Simulation summary

tetragonal Cd₄BeSe₅ in I4̄, no. 82 by DD-r2SCANH with spin-orbit coupling => difference between the lowest direct and fundamental band gaps (E_dir − E_g) in DD-r2SCANH 0.00 eV
rhombohedral Mg₃MoO₆ in R3̄, no. 148 by DD-r2SCANH with spin-orbit coupling => difference between the lowest direct and fundamental band gaps (E_dir − E_g) in DD-r2SCANH 0.12 eV
monoclinic KVWO₆ in Cc, no. 9 by DD-r2SCANH with spin-orbit coupling => difference between the lowest direct and fundamental band gaps (E_dir − E_g) in DD-r2SCANH 0.04 eV
monoclinic KAsTeS in Cc, no. 9 by DD-r2SCANH with spin-orbit coupling => difference between the lowest direct and fundamental band gaps (E_dir − E_g) in DD-r2SCANH 0.00 eV
BaMg2Ga2N4 in Cm by DD-r2SCANH with spin-orbit coupling => difference between the lowest direct and fundamental band gaps (E_dir − E_g) in DD-r2SCANH 0.00 eV
monoclinic BiScO₄ in P2/c, no. 13 by DD-r2SCANH with spin-orbit coupling => difference between the lowest direct and fundamental band gaps (E_dir − E_g) in DD-r2SCANH 0.03 eV
tetragonal MgZnSi₂P₄ in I4̄, no. 82 by DD-r2SCANH with spin-orbit coupling => difference between the lowest direct and fundamental band gaps (E_dir − E_g) in DD-r2SCANH 0.00 eV
chalcopyrite copper gallium telluride by DD-r2SCANH with spin-orbit coupling => difference between the lowest direct and fundamental band gaps (E_dir − E_g) in DD-r2SCANH 0.00 eV
triclinic Li₂Sr₂Si₅O₁₃ in P1̄, no. 2 by DD-r2SCANH with spin-orbit coupling => difference between the lowest direct and fundamental band gaps (E_dir − E_g) in DD-r2SCANH 0.00 eV
tetragonal SrCaBe₄Al₄N₈ in P4/m, no. 83 by DD-r2SCANH with spin-orbit coupling => difference between the lowest direct and fundamental band gaps (E_dir − E_g) in DD-r2SCANH 0.11 eV
monoclinic Ca₃LaH₉ in Cm, no. 8 by DD-r2SCANH with spin-orbit coupling => difference between the lowest direct and fundamental band gaps (E_dir − E_g) in DD-r2SCANH 0.58 eV